Calculated properties

## YTa3N6 [Pmc21]
r²SCAN results
net moment: 0.0 μB per atom

## AgNiPtO$_4$ [Imma, no. 74]
r2SCAN+U results
field gradient Vzz (Ag): 2.72 ×10²¹ V/m²
field gradient's asymmetry (Ag): 0.81
field gradient Vzz (Ni): 1.76 ×10²¹ V/m²
field gradient's asymmetry (Ni): 0.88
quadrupole coupling size (Ni): 6.91 MHz
highest NQR line (Ni): 3.87 MHz

## MgPo(BO$_3$)$_2$ [R-3, no. 148]
r2SCAN with spin–orbit coupling results
valence spin splitting: 0.00 meV
valence spin splitting coefficient α: 0.00 eV Å
conduction spin splitting: 0.00 meV
conduction spin splitting coefficient α: 0.00 eV Å

## (0001)-oriented rhombohedral perovskite LaNiO$_3$ surface, LaO$_3$ termination above Ni
r²SCAN results
work function: 4.9 eV

## MgCd$_3$Hg$_2$Te$_6$ [P3m1, no. 156]
PBEsol results
lowest optical phonon at the zone centre (negative if imaginary): 15.99 cm⁻¹

## AgHg3 [P-6m2]
r²SCAN results
root-mean-square Fermi velocity: 11.70 10⁵ m/s
plasma frequency along a: 6.13 eV
plasma frequency along b: 6.13 eV
plasma frequency along c: 7.06 eV

## BaCa$_2$Ag$_2$ [I4/mmm, no. 139]
r²SCAN results
mean Bader charge (Ba): 1.15 e
mean Bader charge (Ca): 1.14 e
mean Bader charge (Ag): -1.72 e

## CdHg3MgTe5 [R3m], at 4.5 GPa
HSE06 results
volume: 32 Å³ per atom

## ruarsite (RuAsS), n-type carriers
HSE06 with spin–orbit coupling results
highest power factor over relaxation time (with a coefficient of at least 100 microvolt per K, 300 K): 6.9 ×10¹⁰ W/(m K² s)

## AgAu7In2Bi2 [C2/m]
r²SCAN results
absorption of a small sphere in water (400 to 700 nm): 17 μm²/μm³
absorption of a small sphere in water (700 to 1350 nm): 2.0 μm²/μm³

## CsK2AuO2 [Pnma], at 300 K
r²SCAN results
frequency below which heat is carried (50%): 29 cm-1
frequency below which heat is carried (90%): 122 cm-1

## TlGaF6 [R-3]
SevenNet-l3i5 (machine-learned potential) results
energy of formation: -2.3 eV per atom